Q: What does r2SCAN+U give for monoclinic NiSc₂O₅ (space group #12)?
A: The conventional cell volume is 343.7 Å³ and the number of formula units Z is 4.

Q: What does BEEF-vdW give for GaAl4P5 (space group I-4)?
A: The conventional cell volume is 417.5 Å³ and the number of atoms in the cell is 20.

Q: What does HISS give for tetragonal HfTiIn (space group #129)?
A: The conventional cell volume (Z = 2) is 127.9 Å³.

Q: What does DFT (r2SCAN) give for Mn2RuC6As6 (space group P-31m)?
A: The conventional cell volume (15 atoms) is 330.1 Å³.

Task: estimate the PET-MAD-S 1.6 (machine-learned potential) result for chalcopyrite ZnSiP₂.
Answer: conventional cell volume (16 atoms) 303.0 Å³

Task: estimate the DFT (r2SCAN) result for hexagonal Lu₅Ge₃C (space group #193).
Answer: conventional cell volume (18 atoms) 368.8 Å³

Q: What does DFT (r2SCAN) give for double perovskite Ca₂ScSbO₆?
A: The conventional cell volume (Z = 2) is 243.4 Å³.

Task: estimate the PBE+D3 result for beta-Ge₃N₄.
Answer: conventional cell volume (Z = 2) 178.2 Å³

Task: estimate the DFT (r2SCAN) result for cubic Fe₃Bi (space group #221).
Answer: conventional cell volume (4 atoms) 61.48 Å³ and volume per atom 15.37 Å³

Q: What does vdW-DF3-opt1 give for monoclinic HgZn₂CdS₄ (space group #6)?
A: The conventional cell volume (8 atoms) is 177.8 Å³.

Task: estimate the DFT (PBE) result for tetragonal Ba₂TiMoO₆ (space group #123).
Answer: conventional cell volume (10 atoms) 133.0 Å³

Task: estimate the rev-vdW-DF2 result for trigonal WSbS₃ (space group #156).
Answer: conventional cell volume (5 atoms) 111.5 Å³ and volume per atom 22.30 Å³

Task: estimate the DFT (r2SCAN) result for orthorhombic Zr₃Ag₃Hg₂ (space group #25).
Answer: conventional cell volume (8 atoms) 161.7 Å³ and volume per atom 20.22 Å³

Task: estimate the DFT (PBE) result for Ir.
Answer: conventional cell volume (4 atoms) 57.82 Å³

Task: estimate the DFT (r2SCAN) result for trigonal Mn₃NiZnGa (space group #156).
Answer: conventional cell volume (Z = 1) 82.14 Å³

Task: estimate the DFT (PBE) result for tetragonal Sr₂SnPbO₆ (space group #123).
Answer: conventional cell volume (10 atoms) 148.3 Å³